[r²SCAN] Co₂Rh₃Pt₂ in Cmmm: unscreened plasma frequency = 5.28 eV, v_F,rms = 3.91 ×10⁵ m/s, ρ_0 × λ = 7.57 ×10⁻¹⁶ Ω m², minimum plasma energy ħω_p = 2.04 eV, largest principal plasma frequency = 6.32 eV, resistivity × MFP along the best axis = 5.29 ×10⁻¹⁶ Ω m²
[r²SCAN] Cu₃Sn₄O₁₂ in Im3̄: unscreened plasma frequency = 0.86 eV, v_F,rms = 0.66 ×10⁵ m/s, ρ_0 × λ = 47.5 ×10⁻¹⁶ Ω m², degree of transport spin polarisation = 100 %
[r²SCAN] Zr2Rh3Au in P-3m1: unscreened plasma frequency = 3.01 eV, v_F,rms = 4.12 ×10⁵ m/s, ρ_0 × λ = 24.8 ×10⁻¹⁶ Ω m², minimum plasma energy ħω_p = 2.84 eV, largest principal plasma frequency = 3.09 eV, resistivity × MFP along the best axis = 24.7 ×10⁻¹⁶ Ω m²
[r²SCAN] Ba₂Zn₂Si₃ in Cmcm: unscreened plasma frequency = 2.48 eV, v_F,rms = 3.60 ×10⁵ m/s, ρ_0 × λ = 32.7 ×10⁻¹⁶ Ω m², minimum plasma energy ħω_p = 1.28 eV, largest principal plasma frequency = 3.18 eV, resistivity × MFP along the best axis = 23.2 ×10⁻¹⁶ Ω m²
[r²SCAN] LaCu₂Sn₂ in P2₁/m: unscreened plasma frequency = 4.36 eV, v_F,rms = 6.52 ×10⁵ m/s, ρ_0 × λ = 17.8 ×10⁻¹⁶ Ω m², minimum plasma energy ħω_p = 3.57 eV, largest principal plasma frequency = 4.76 eV, resistivity × MFP along the best axis = 15.0 ×10⁻¹⁶ Ω m²
[r²SCAN] Hf₃FeRu₂ in P4/mmm: unscreened plasma frequency = 3.40 eV, v_F,rms = 5.55 ×10⁵ m/s, ρ_0 × λ = 25.3 ×10⁻¹⁶ Ω m², minimum plasma energy ħω_p = 2.61 eV, largest principal plasma frequency = 3.74 eV, resistivity × MFP along the best axis = 20.7 ×10⁻¹⁶ Ω m²
[r²SCAN] Ba₈Pd₂Pt in C2/m: unscreened plasma frequency = 1.84 eV, v_F,rms = 3.05 ×10⁵ m/s, ρ_0 × λ = 46.8 ×10⁻¹⁶ Ω m², minimum plasma energy ħω_p = 1.53 eV, largest principal plasma frequency = 2.22 eV, resistivity × MFP along the best axis = 32.8 ×10⁻¹⁶ Ω m²
[r²SCAN] CaZrAl4 in F-43m: unscreened plasma frequency = 3.29 eV, v_F,rms = 3.49 ×10⁵ m/s, ρ_0 × λ = 18.1 ×10⁻¹⁶ Ω m²